Simulation summary

crystal; space group; system; method; remark; atomic volume [Å3/atom]
HfSn4S6Se4; P3m1; biaxially strained by +1.5% in the (0001) plane; PET-OMat-S+D3(BJ) (machine-learned potential); -; 23.8
BaFeCoP2; F222; -; GGA-PBEsol; -; 17.1
FeAs3O7; C2221; -; rMS-RPBEl; "not the ground state; doubtful"; 11.6
Ta2VC3; P-3m1; -; WC; -; 10.3